DFT results

Within r2SCAN + spin-orbit coupling, RbMg(NH)(NH2) (space group Pnma) is found to have a valence spin splitting of 0.00 meV, a valence spin splitting coefficient α of 0.00 eV Å, a conduction spin splitting of 0.00 meV and a conduction spin splitting coefficient α of 0.00 eV Å.
Within r2SCAN, Sr2MgAg6 (space group P-3m1) is found to have a permittivity at 633 nm (ε1) of -16 and a permittivity at 633 nm (ε2) of 9.2.
Within r2SCAN, the (101) surface of TiO(SO4) (space group Pnma) (ending in O over 2 O and S) is found to have a surface energy of 0.8 J/m2.
Within r2SCAN, CsCuGeF6 (space group C2) is found to have a nearest neighbours (Ge–F) of 1.78 Å, a nearest neighbours (Cu–F) of 1.91 Å and a nearest neighbours (Cs–F) of 2.98 Å.